DFT results

r2SCAN gives CrMnCo2 in No. 123 an unscreened intraband plasma energy of 3.73 eV, a minimum unscreened plasma energy over polarizations of 3.66 eV, a ħω of the lowest plasmon of 15.85 eV, an absorptance averaged over the solar spectrum in the opaque limit of 41 %, a daylight transmittance of a 10 nm film of 17 % and a spectral extent of optical hyperbolicity of 0.00 eV.
r²SCAN+rVV10 predicts that C28H40B2N8Ni in No. 2 has a ΔE_hull of 179 meV per atom, an energy of cohesion of 4.71 eV atom⁻¹ and a calculated density of 1.46 g cm⁻³.
r2SCAN predicts that Ca2Ir2InAl3 in Cm has an ε1 at 633 nm of -8.2 and an optical dielectric constant (imaginary part, 633 nm) of 11.
r²SCAN+rVV10 predicts that BiGa2AlSe6 in C2/c (at 300 K) has a median vg of heat-carrying phonons along the κ_max direction of 0.89 km/s and a median lifetime of phonons carrying heat along the best-conducting direction of 9.2 ps.
r²SCAN+D3(BJ) predicts that C2H8Cl2N4S2Zn in No. 2 has a mean atomic volume of 13.0 A^3/atom.
r2SCAN predicts that the (11-20) facet of Ag6ZrF12 in No. 148 (terminated by AgF over F) has a directionally averaged tensile surface stress of -0.3 N/m.
PET-OMat-S+D3(BJ) (machine-learned potential) gives Cd6Hg2Se5Te3 in P3m1 a stiffness matrix element C44 of 10.90 GPa, a VRH Poisson's ratio of 0.372, a polycrystalline longitudinal sound velocity of 3.148 km/s, a transverse acoustic velocity vT in polycrystalline form of 1.422 km/s and a Debye temperature ΘD from the average sound velocity of 151.8 K.
r2SCAN gives Na4Pb in No. 87 a reflectance at 450 nm of 53 %, a reflectance at 550 nm of 53 %, a reflectance at 633 nm of 54 % and a reflectance at 650 nm of 56 %.
r2SCAN predicts that EuAg2Si2 in No. 139 has a net magnetization of 0.00 μ_B/atom.
HSE06 predicts that Na2AgCuF6 in P21/c has a theoretical E_gap of 1.28 eV.
r2SCAN predicts that a two-dimensional (2D) nanosheet of Pt3TeS4Se (remark: doubtful) has an electron affinity χ of 3.98 eV.
r²SCAN+rVV10 predicts that Eu6In2NH in Fm-3m has an EFG tensor eigenvalue Vzz for H of -0.06 ×10²¹ V/m², an asymmetry parameter of the electric field gradient at H of 0.00, an absolute value of eQV_zz/h at the hydrogen nucleus of 0.0038 MHz and a highest-frequency H NQR line of 0.0029 MHz.
r2SCAN predicts that Mg2Ga4Sn in P-1 has an average Bader charge of Mg of 1.50 e, an average Bader charge of Ga of -0.61 e and an average Bader charge of Sn of -0.57 e.
r²SCAN shifted to the HSE06 gap gives Zn2B2O5 in No. 2 a n∞ of 1.74, a high-frequency dielectric constant of 3.03, a real refractive index (589 nm) of 1.76, a long-wavelength refractive-index anisotropy of 0.077, a birefringence Δn at 589 nm of 0.080 and a νd of 65.
r²SCAN+U predicts that Fe10OF19 in No. 38 has a ΔE_hull of 10 meV per atom and a calculated density of 4.29 g cm⁻³.
r2SCAN gives Ta3VC2As2 in No. 156 a Fermi-level DOS projected onto Ta 5d orbitals (per eV per Ta atom) of 0.44, a Fermi-level DOS projected onto V 3d orbitals (per eV per V atom) of 1.04, a Fermi-level DOS projected onto C 2p orbitals (per eV per C atom) of 0.074, a Fermi-level DOS projected onto As 4s orbitals (per eV per As atom) of 0.014 and a Fermi-level DOS projected onto As 4p orbitals (per eV per As atom) of 0.15.
LDA gives NbW7 in No. 123 an electronic DOS in a window of about ±0.2 eV centered on the Fermi energy of 0.386 states/eV per atom.
HSE06 predicts that CeThS4 in No. 123 has a theoretical E_gap of 1.61 eV.
HSE06 with spin–orbit coupling gives 2H-MoSe2 in No. 194 an intrinsic S at 900 K of -140 uV/K.
r²SCAN+rVV10 gives a film of Se(10-10) [P3_121] on GeO2(101) [P4_2/mnm] a work of separation (WoS) of 0.424 J/m², a minimum interfacial distance of 2.80 Å and an interface dipole barrier of -0.838 eV.
r²SCAN+rVV10 gives CsLaMgSe3 in Cmcm an electron mass parallel to the a-axis of 0.45 mₑ, an electron effective mass along c of 1.2 mₑ and an effective mass of electrons along the crystallographic b axis of 1.2 mₑ.
r2SCAN predicts that HfMnAs in No. 11 has a worst-axis resistivity scaling figure of merit ρ0 × λ of 39.5 ×10⁻¹⁶ Ω m² and a charge-current spin polarization Pj of -10 %.
r2SCAN predicts that Ca2InGa3Al4 in No. 115 has a DOS(EF) of 0.25 per eV per atom.
r²SCAN+rVV10 shifted to the HSE06 gap gives PbN2Br2 in No. 12 a direct optical absorption onset E_onset at 1 μm⁻¹ of 4.03 eV, a theoretical onset–gap separation (E_onset − E_gap) of 0.38 eV, a direct optical absorption onset E_onset at 10 μm⁻¹ of 4.63 eV, a coefficient of direct absorption for 589 nm light of 0.00 per μm and a limiting efficiency of a 0.5-micrometre-thick solar cell based on the direct absorption spectrum of 0.0 %.